NaTa3O8 (P21/c) by HSE06 → unit cell volume (48 atoms) 582.7 Å³
In2PAs (R3m) by GFN1-xTB (tight binding) → conventional cell volume (hexagonal axes) 326.9 Å³, number of formula units Z 3
In2SeS (P3m1) by r2SCAN+rVV10 → cell volume 129.0 Å³, number of formula units Z 1
CrCdGaF6 (P312) by LDA (remark: doubtful: it relaxed to a cell whose proportions differ from the given one's by over 8%) → cell volume V (Z = 1) 130.0 Å³
ZrAu4 (I4/m) by r²SCAN → unit cell volume (Z = 2) 180.2 Å³
CsTc3Te6 (P-1) by r2SCAN+rVV10 → volume of the conventional unit cell 652.8 Å³, number of atoms in the cell 20
Ba3Fe2RhO9 (P63mc) by r2SCAN+U → unit cell volume 402.3 Å³, number of formula units Z 2
pyrochlore La2Hf2O7 by MACE-MPA-0 (machine-learned potential) → volume of the unit cell 1261 Å³, number of formula units Z 8
ZnSnS3 (R3c) by PBE+D3(BJ) → conventional cell volume (hexagonal axes, 30 atoms) 600.4 Å³, volume per atom 20.01 Å³
CdI2-type PtSe2 by LDA → unit-cell volume (3 atoms) 57.41 Å³, volume per atom 19.14 Å³
antiferrodistortive SrTiO3 by PET-OMAD-S (machine-learned potential) → volume of the unit cell 235.0 Å³, number of atoms in the cell 20
KSeO4 (P-1) by r²SCAN → volume of the conventional unit cell (Z = 2) 205.4 Å³, volume per atom 17.12 Å³
Hf4C3S (Cmmm) by r²SCAN → conventional cell volume 217.4 Å³, number of formula units Z 2
Rb3TaS4 (I-43m) by r2SCAN+rVV10 → cell volume V 505.8 Å³, number of formula units Z 2
antiperovskite Ti3AlN by r²SCAN → conventional cell volume 69.50 Å³, number of atoms in the cell 5
La2InGaO6 (R-3) by MACE-MPA-0 (machine-learned potential) → unit-cell volume (hexagonal axes, 30 atoms) 397.3 Å³, volume per atom 13.24 Å³
Mg3ZnO4 (Cmmm) by r²SCAN → volume of the unit cell (16 atoms) 150.4 Å³
RhSeCl (P63mc) by r2SCAN+rVV10 → volume of the conventional unit cell (Z = 2) 123.4 Å³, volume per atom 20.57 Å³
VCd3 (Pm-3m) by PBEsol → cell volume V (Z = 1) 75.32 Å³
La2Ru4Si3GeN2 (Amm2) by PBEsol → volume of the conventional unit cell 386.9 Å³, number of atoms in the cell 24
Sr4Ca5 (I4/mmm) by r²SCAN → unit cell volume (Z = 2) 879.7 Å³
ZnSe (Fm-3m) by PBEsol → cell volume 146.9 Å³, number of formula units Z 4
Mg3GeN (Pm-3m) by N12 → volume of the conventional unit cell (5 atoms) 74.00 Å³
eta-TiNi3 (P63/mmc) by RPBE → cell volume V 193.3 Å³, number of formula units Z 4
Li3AuF6 (R3) by r²SCAN → cell volume (hexagonal axes, 30 atoms) 315.9 Å³, volume per atom 10.53 Å³
Nb3VC2Si2 (Pm) by SOGGA → unit cell volume 104.0 Å³, number of atoms in the cell 8
PbCd3Se4 (I-42m) by HSE06 → cell volume V 504.8 Å³, number of atoms in the cell 16
Mg2RuCu (P4/mmm) by LDA → cell volume (Z = 1) 56.63 Å³, volume per atom 14.16 Å³
MoCr4Zn (F-43m) by r2SCAN+rVV10 → conventional cell volume (24 atoms) 299.2 Å³
MgGa2SnAs4 (I-4) by r2SCAN+rVV10 → volume of the conventional unit cell (Z = 2) 396.6 Å³, volume per atom 24.79 Å³
NaPtCoF6 (P42nm) by PBE+U → unit cell volume (18 atoms) 241.7 Å³, volume per atom 13.43 Å³
In2AlPSb2 (I-4m2) by r²SCAN → volume of the unit cell 359.2 Å³, number of formula units Z 2, volume per atom 29.93 Å³